Calculated properties

When triclinic HfRu5Cu2 [No. 1] is calculated with DFT-r2SCAN, the unit cell volume is 1111 Å³ and the number of atoms in the cell is 80.
When LuAl3O6 [P4/nmm] is calculated with DFT-r2SCAN, the unit cell volume (20 atoms) is 239.0 Å³.
We ran r2SCAN+rVV10 on monoclinic PtCrTe4 [No. 10] and found that its unit cell volume is 154.0 Å³ and its number of atoms in the cell is 6.
When tetragonal Ba2SrTi2S6 [No. 139] is calculated with DFT-HSE06, the unit cell volume is 564.3 Å³ and the number of atoms in the cell is 22.
When monoclinic Hf2Ni2SnGe [No. 6] is calculated with DFT-r2SCAN, the unit cell volume is 421.7 Å³ and the number of atoms in the cell is 24.
When KScZr2O6 [Amm2] is calculated with DFT-r2SCAN, the unit cell volume is 282.4 Å³, the number of atoms in the cell is 20 and the volume per atom is 14.12 Å³.
When trigonal NaLiV2S4 [No. 164] is calculated with DFT-PBEsol, the unit cell volume is 120.4 Å³ and the number of atoms in the cell is 8.
We ran DFT-HSE06 on orthorhombic Al3InN2PAs [No. 25] and found that its unit cell volume is 131.2 Å³ and its number of atoms in the cell is 8.